- Si3Se4 (#12): DFT (r2SCAN) mean distance from the Si site to its 6 nearest neighbours 2.633 Å